Simulation summary

PET-OMat-S (machine-learned potential) run on intermetallic Au5Zn3 in P4/mmm finished: unit cell volume (Z = 1) = 133.2 Å³
r2SCAN meta-GGA run on aluminum boride (Al3B) in R-3m finished: conventional cell volume (hexagonal axes, 24 atoms) = 323.5 Å³, volume per atom = 13.48 Å³
r2SCAN meta-GGA run on BaGeLi2S3Se in Cm finished: unit-cell volume (Z = 2) = 373.6 Å³
r2SCAN meta-GGA run on iridium oxide (Ir2O3) in Imma finished: unit cell volume (20 atoms) = 223.8 Å³
EAM (force field) run on AuAg3 in P63/mmc finished: cell volume V (8 atoms) = 135.5 Å³
r2SCAN meta-GGA run on GeSi3 in P-6m2 finished: cell volume = 165.7 Å³, number of formula units Z = 2
DFT (PBE) run on AsGa2N in R3m finished: cell volume V (hexagonal axes) = 209.2 Å³, number of atoms in the cell = 12
DFT (PBE) run on nickel aluminum selenide (Ni2AlSe2) in I4/mmm finished: unit-cell volume (Z = 2) = 177.0 Å³, volume per atom = 17.70 Å³